First-principles data

Formula  Symmetry  Method  Theoretical minimum direct band gap [eV]
monoclinic Hf3PtS6Se2  C2/m  r²SCAN+rVV10  1.044